First-principles data

When Sn4Cu2Ca3 (space group No. 12) is calculated with r2SCAN meta-GGA, the absorption of a small sphere in water (400 to 700 nm) is 13 μm²/μm³ and the absorption of a small sphere in water (700 to 1350 nm) is 6.6 μm²/μm³.
When VTi5C4 (space group No. 12) is calculated with r2SCAN meta-GGA, the absorption of a small sphere in water (400 to 700 nm) is 15 μm²/μm³ and the absorption of a small sphere in water (700 to 1350 nm) is 5.3 μm²/μm³.
When Bi3SnPd12 (space group No. 123) is calculated with r2SCAN meta-GGA, the absorption of a small sphere in water (400 to 700 nm) is 13 μm²/μm³ and the absorption of a small sphere in water (700 to 1350 nm) is 3.4 μm²/μm³.
We ran r2SCAN meta-GGA on Sn2CuBa (space group No. 65) and found that its absorption of a small sphere in water (400 to 700 nm) is 20 μm²/μm³ and its absorption of a small sphere in water (700 to 1350 nm) is 7.6 μm²/μm³.
When Y2Pt6ZnB (space group R-3m) is calculated with r2SCAN meta-GGA, the absorption of a small sphere in water (400 to 700 nm) is 14 μm²/μm³ and the absorption of a small sphere in water (700 to 1350 nm) is 5.1 μm²/μm³.
When Al2Ir2NiCrTi2 (space group No. 115) is calculated with r2SCAN meta-GGA, the absorption of a small sphere in water (400 to 700 nm) is 9.6 μm²/μm³ and the absorption of a small sphere in water (700 to 1350 nm) is 4.0 μm²/μm³.
We ran r²SCAN+rVV10 on La6CaTe8 (space group No. 225) and found that its absorption of a small sphere in water (400 to 700 nm) is 6.3 μm²/μm³ and its absorption of a small sphere in water (700 to 1350 nm) is 19 μm²/μm³.
We ran r2SCAN meta-GGA on Fe3V2Ti (space group No. 123) and found that its absorption of a small sphere in water (400 to 700 nm) is 11 μm²/μm³ and its absorption of a small sphere in water (700 to 1350 nm) is 5.7 μm²/μm³.
We ran r2SCAN meta-GGA on Y2ZnGa3 (space group Imm2) and found that its absorption of a small sphere in water (400 to 700 nm) is 16 μm²/μm³ and its absorption of a small sphere in water (700 to 1350 nm) is 6.7 μm²/μm³.
We ran r2SCAN meta-GGA on AlZnRh2Y2 (space group No. 72) and found that its absorption of a small sphere in water (400 to 700 nm) is 18 μm²/μm³ and its absorption of a small sphere in water (700 to 1350 nm) is 4.9 μm²/μm³.
When Al6TaHf (space group No. 123) is calculated with r2SCAN meta-GGA, the absorption of a small sphere in water (400 to 700 nm) is 6.9 μm²/μm³ and the absorption of a small sphere in water (700 to 1350 nm) is 3.7 μm²/μm³.
We ran r2SCAN meta-GGA on Sn2Ga9In3 (space group No. 71) and found that its absorption of a small sphere in water (400 to 700 nm) is 4.4 μm²/μm³ and its absorption of a small sphere in water (700 to 1350 nm) is 1.2 μm²/μm³.
We ran r2SCAN meta-GGA on Au3PdSr2Ge4 (space group No. 115) and found that its absorption of a small sphere in water (400 to 700 nm) is 27 μm²/μm³ and its absorption of a small sphere in water (700 to 1350 nm) is 5.3 μm²/μm³.
We ran r2SCAN meta-GGA on SnPd9Mg2 (space group No. 123) and found that its absorption of a small sphere in water (400 to 700 nm) is 16 μm²/μm³ and its absorption of a small sphere in water (700 to 1350 nm) is 4.8 μm²/μm³.
We ran r2SCAN meta-GGA on Ga2RuMg8 (space group No. 12) and found that its absorption of a small sphere in water (400 to 700 nm) is 11 μm²/μm³ and its absorption of a small sphere in water (700 to 1350 nm) is 4.5 μm²/μm³.
When CuZr3 (space group No. 44) is calculated with r2SCAN meta-GGA, the absorption of a small sphere in water (400 to 700 nm) is 14 μm²/μm³ and the absorption of a small sphere in water (700 to 1350 nm) is 4.0 μm²/μm³.